Simulation summary

Within PET-OMat-S (machine-learned potential), orthorhombic Mn3CoNi2P3 (manganese cobalt nickel phosphide) [Amm2, #38] is found to have a cell volume (Z = 2) of 203.9 Å³.